| compound | space group | case | method | remark | result |
|---|---|---|---|---|---|
| FeCo2Ir6 | P-31m | - | SevenNet-l3i5 (machine-learned potential) | not the ground state | bulk modulus 224 GPa |
| BaIr2In9 | P6/mmm | 193Ir Mössbauer spectrum | r2SCAN meta-GGA | - | Ir Mössbauer isomer shift with respect to iridium metal -0.53 mm/s |
| ZnAl2Te3Se | P1 | - | r2SCAN+rVV10 and r2SCAN | - | maximum longitudinal piezoelectric stress coefficient 0.10 C/m2; piezoelectric coefficient d33 maximized over crystal orientation 1.5 pC/N; max. shear d coefficient 2.7 pC/N; magnitude of the hydrostatic piezoelectric coefficient dh 0.5 pC/N; maximum longitudinal piezoelectric voltage coefficient g33* 18.4 mV m/N; highest thickness coupling coefficient k_t² 0.2 % |
| ZnGaAlO4 | Imma | holes | HSE06 + SOC | - | thermopower at 900 K for a doping level of 1e+18 cm⁻³ 900 uV/K; thermopower at 900 K for a doping level of 1e+19 cm⁻³ 702 uV/K; thermopower at 900 K for a doping level of 1e+20 cm⁻³ 504 uV/K; thermopower at 900 K for a doping level of 1e+21 cm⁻³ 307 uV/K |
| wurtzite-derived beta-CuGaO2 | - | - | r2SCAN meta-GGA | - | CBM effective mass 0.76 m₀ |
| (NH4)2NaVF6 | C2/m | - | r2SCAN+U | - | hole effective mass at 2° from the a* axis 19 m₀; hole effective mass mh* at 2° from [001] 42 m₀; hole effective mass along the b axis 49 m₀ |
| orthorhombic MgSiN2 | Pna21 | magnesium-site lithium | r2SCAN with HSE06 band edges | further charges may be stable | ZPL position for electron capture by a center of charge 0 4.48 eV; structural relaxation energy after a defect of charge 0 captures an electron 0.81 eV; average phonon energy ⟨ħω⟩ for electron trapping at a defect of charge 0 81 meV; lower limit on the Huang–Rhys factor for electron capture by a center of charge 0 10.1; classical barrier for nonradiative electron capture in the 0 charge state 4.12 eV; photoluminescence peak energy for radiative recombination of a conduction-band electron with the defect in charge state 0 3.66 eV |
| Sr5Cr3O12F | P21 | - | r2SCAN+U | - | mean Sr Bader volume 16.9 Å³; mean Cr Bader volume 7.6 Å³; mean O Bader volume 16.0 Å³; mean F Bader volume 19.2 Å³ |